Crystal	Space group	Theory	Result
orthorhombic KAs	Cmcm	PET-OMat-S (machine-learned potential)	unit cell volume 259.0 Å³; number of formula units Z 4
rhombohedral Sc₃ZrTiN₅	R3m	DFT-r2SCAN	unit cell volume (hexagonal axes, 30 atoms) 332.4 Å³; volume per atom 11.08 Å³
tetragonal ZrSnSe	P4/nmm	DFT-r2SCAN	unit cell volume (Z = 2) 132.5 Å³; volume per atom 22.09 Å³
rhombohedral Al₂₈SiC₂₀	R3̄	DFT-r2SCAN	unit cell volume (hexagonal axes, Z = 3) 1733 Å³